Calculations on NaCaN (P4/mmm) with r2SCAN yield a cell volume (3 atoms) of 58.74 Å³ and a volume per atom of 19.58 Å³.